DFT results

When intermetallic La4Pd12Ag (Im-3m, #229) is calculated with r2SCAN meta-GGA, the ΔE_hull is 9 meV atom⁻¹, the E_coh is 4.75 eV/atom, the DOS at the Fermi level is 0.24 per eV per atom, the unenhanced Sommerfeld coefficient γ is 9.5 mJ/(mol K²) and the calculated density is 9.93 g cm⁻³. We ran r2SCAN meta-GGA on ScAu6Zn6 (Immm) and found that its ΔE_hull is 14 meV atom⁻¹, its E_coh is 2.92 eV/atom, its DOS at the Fermi level is 0.34 per eV per atom, its unenhanced Sommerfeld coefficient γ is 10.3 mJ/(mol K²), its calculated density is 12.71 g cm⁻³ and its formation energy per atom including spin-orbit coupling is -0.358 eV/atom. We ran r2SCAN meta-GGA on intermetallic Y6CoCu5 (Immm, #71) and found that its ΔE_hull is 29 meV atom⁻¹, its E_coh is 4.27 eV/atom, its DOS at the Fermi level is 0.58 per eV per atom, its unenhanced Sommerfeld coefficient γ is 16.4 mJ/(mol K²) and its calculated density is 6.11 g cm⁻³. When intermetallic MnPd5Al (P4/mmm, #123) is calculated with r2SCAN meta-GGA, the ΔE_hull is 88 meV atom⁻¹, the E_coh is 4.38 eV/atom, the DOS at the Fermi level is 0.38 per eV per atom, the unenhanced Sommerfeld coefficient γ is 6.23 mJ/(mol K²) and the calculated density is 9.44 g cm⁻³. When intermetallic LaAlBi2 (P6/mmm, #191) is calculated with r2SCAN+rVV10, the ΔE_hull is 42 meV atom⁻¹, the E_coh is 3.89 eV/atom, the DOS at the Fermi level is 0.26 per eV per atom, the unenhanced Sommerfeld coefficient γ is 2.48 mJ/(mol K²), the calculated density is 8.18 g cm⁻³ and the formation energy per atom including spin-orbit coupling is -0.611 eV/atom. When Mn3AsO8 (P63mc, #186) is calculated with r2SCAN+U, the ΔE_hull is 98 meV atom⁻¹, the DOS at the Fermi level is 0.22 per eV per atom, the unenhanced Sommerfeld coefficient γ is 6.2 mJ/(mol K²) and the calculated density is 4.92 g cm⁻³. When the yttrium platinum indium silicide Y2Pt4InSi3 (P-4m2, #115) is calculated with r2SCAN meta-GGA, the ΔE_hull is 66 meV atom⁻¹, the E_coh is 5.80 eV/atom, the DOS at the Fermi level is 0.49 per eV per atom, the unenhanced Sommerfeld coefficient γ is 11.4 mJ/(mol K²), the calculated density is 10.57 g cm⁻³ and the formation energy per atom including spin-orbit coupling is -1.049 eV/atom. We ran r2SCAN meta-GGA on MnAu5Sb (P4/mmm) and found that its ΔE_hull is 84 meV atom⁻¹, its E_coh is 3.34 eV/atom, its DOS at the Fermi level is 0.40 per eV per atom, its unenhanced Sommerfeld coefficient γ is 6.65 mJ/(mol K²), its calculated density is 14.12 g cm⁻³ and its formation energy per atom including spin-orbit coupling is -0.075 eV/atom. When intermetallic Y4PdAl12 (Im-3m, #229) is calculated with r2SCAN meta-GGA, the ΔE_hull is 7 meV atom⁻¹, the E_coh is 4.30 eV/atom, the DOS at the Fermi level is 0.25 per eV per atom, the unenhanced Sommerfeld coefficient γ is 10.0 mJ/(mol K²) and the calculated density is 4.07 g cm⁻³. When intermetallic Y4ScAg3 (Pmmm, #47) is calculated with r2SCAN meta-GGA, the ΔE_hull is 75 meV atom⁻¹, the E_coh is 3.81 eV/atom, the DOS at the Fermi level is 0.87 per eV per atom, the unenhanced Sommerfeld coefficient γ is 16.40 mJ/(mol K²) and the calculated density is 6.03 g cm⁻³. We ran r2SCAN+U on BiMn2OsO8 (Cmmm) and found that its ΔE_hull is 94 meV atom⁻¹, its DOS at the Fermi level is 0.20 per eV per atom, its unenhanced Sommerfeld coefficient γ is 5.5 mJ/(mol K²), its calculated density is 7.70 g cm⁻³ and its formation energy per atom including spin-orbit coupling is -1.472 eV/atom. When the thallium copper osmium chloride TlCu2OsCl8 (P-1, #2) is calculated with r2SCAN+rVV10, the ΔE_hull is 48 meV atom⁻¹, the E_coh is 3.28 eV/atom, the DOS at the Fermi level is 0.18 per eV per atom, the unenhanced Sommerfeld coefficient γ is 5.0 mJ/(mol K²), the calculated density is 4.61 g cm⁻³ and the formation energy per atom including spin-orbit coupling is -0.790 eV/atom. We ran r2SCAN meta-GGA on intermetallic MgRhPtSn (I-4m2, #119) and found that its ΔE_hull is 59 meV atom⁻¹, its E_coh is 4.68 eV/atom, its DOS at the Fermi level is 0.26 per eV per atom, its unenhanced Sommerfeld coefficient γ is 2.44 mJ/(mol K²), its calculated density is 11.37 g cm⁻³ and its formation energy per atom including spin-orbit coupling is -0.635 eV/atom. When intermetallic Y2Pd4Ga3 (Cmce, #64) is calculated with r2SCAN meta-GGA, the ΔE_hull is 0.0 meV atom⁻¹, the E_coh is 4.57 eV/atom, the DOS at the Fermi level is 0.49 per eV per atom, the unenhanced Sommerfeld coefficient γ is 10.35 mJ/(mol K²) and the calculated density is 8.42 g cm⁻³. When intermetallic YSc2Rh4Zn (R-3m, #166) is calculated with r2SCAN meta-GGA, the ΔE_hull is 42 meV atom⁻¹, the E_coh is 5.30 eV/atom, the DOS at the Fermi level is 0.27 per eV per atom, the unenhanced Sommerfeld coefficient γ is 5.12 mJ/(mol K²) and the calculated density is 8.26 g cm⁻³. When intermetallic Sc2PtZn16 (R3m, #160) is calculated with r2SCAN meta-GGA, the ΔE_hull is 14 meV atom⁻¹, the E_coh is 2.24 eV/atom, the DOS at the Fermi level is 0.33 per eV per atom, the unenhanced Sommerfeld coefficient γ is 15.0 mJ/(mol K²), the calculated density is 7.80 g cm⁻³ and the formation energy per atom including spin-orbit coupling is -0.275 eV/atom. When CaY2Zr3N6 (C2/m) is calculated with r2SCAN meta-GGA, the ΔE_hull is 0.0 meV atom⁻¹, the E_coh is 6.59 eV/atom, the DOS at the Fermi level is 0.20 per eV per atom, the unenhanced Sommerfeld coefficient γ is 5.5 mJ/(mol K²) and the calculated density is 6.06 g cm⁻³. We ran r2SCAN meta-GGA on HfSbAs (P4/nmm, #129) and found that its ΔE_hull is 130 meV atom⁻¹, its E_coh is 4.56 eV/atom, its DOS at the Fermi level is 0.43 per eV per atom, its unenhanced Sommerfeld coefficient γ is 3.03 mJ/(mol K²), its calculated density is 9.80 g cm⁻³ and its formation energy per atom including spin-orbit coupling is -0.640 eV/atom. We ran r2SCAN meta-GGA on intermetallic Sc2Rh2Ga (Immm, #71) and found that its ΔE_hull is 71 meV atom⁻¹, its E_coh is 5.28 eV/atom, its DOS at the Fermi level is 0.52 per eV per atom, its unenhanced Sommerfeld coefficient γ is 6.10 mJ/(mol K²) and its calculated density is 6.96 g cm⁻³. When Zr3WMn8 (P1) is calculated with r2SCAN meta-GGA, the ΔE_hull is 90 meV atom⁻¹, the E_coh is 4.28 eV/atom, the DOS at the Fermi level is 0.86 per eV per atom, the unenhanced Sommerfeld coefficient γ is 24.2 mJ/(mol K²), the calculated density is 7.87 g cm⁻³ and the formation energy per atom including spin-orbit coupling is -0.037 eV/atom. When intermetallic Y4Cu2In5 (P2/m, #10) is calculated with r2SCAN meta-GGA, the ΔE_hull is 68 meV atom⁻¹, the E_coh is 3.78 eV/atom, the DOS at the Fermi level is 0.57 per eV per atom, the unenhanced Sommerfeld coefficient γ is 14.7 mJ/(mol K²) and the calculated density is 6.67 g cm⁻³. We ran r2SCAN meta-GGA on intermetallic Hf3Pd2PtAl3 (P-6, #174) and found that its ΔE_hull is 0.0 meV atom⁻¹, its E_coh is 5.75 eV/atom, its DOS at the Fermi level is 0.47 per eV per atom, its unenhanced Sommerfeld coefficient γ is 9.90 mJ/(mol K²), its calculated density is 10.92 g cm⁻³ and its formation energy per atom including spin-orbit coupling is -0.897 eV/atom. When the zirconium palladium phosphide Zr3Pd4P4 (Pm, #6) is calculated with r2SCAN meta-GGA, the ΔE_hull is 12 meV atom⁻¹, the E_coh is 5.34 eV/atom, the DOS at the Fermi level is 0.11 per eV per atom, the unenhanced Sommerfeld coefficient γ is 2.9 mJ/(mol K²) and the calculated density is 7.36 g cm⁻³. When the barium zinc antimonide BaZnSb2 (P4/nmm, #129) is calculated with r2SCAN+rVV10, the ΔE_hull is 6 meV atom⁻¹, the E_coh is 3.13 eV/atom, the DOS at the Fermi level is 0.10 per eV per atom, the unenhanced Sommerfeld coefficient γ is 0.96 mJ/(mol K²), the calculated density is 6.23 g cm⁻³ and the formation energy per atom including spin-orbit coupling is -0.752 eV/atom. Experimentally, BaZnSb2 (SrZnBi2 type, I4/mmm) has a density of 6.12 g/cm³ (single crystal, X-ray density, X-ray diffraction).